Crystal & Space group & Theory & Result \\
\hline
Cs3PdO2 & Pnnm & r2SCAN+rVV10 shifted to the HSE06 gap & calculated onset energy in excess of the band gap E_g 0.11 eV; photon energy at which the direct absorption coefficient reaches 10 μm⁻¹ 1.85 eV; direct absorption coefficient at 589 nm 0.39 per μm; maximum theoretical PV efficiency for a 0.5-micrometer-thick absorber (direct absorption only) 12.0 % \\
La2Ru3RhSi4 & P-4m2 & r2SCAN meta-GGA & optical reflectivity R at 450 nm 40 %; optical reflectivity R at 550 nm 47 %; optical reflectivity R at 633 nm 46 %; optical reflectivity R at 650 nm 47 % \\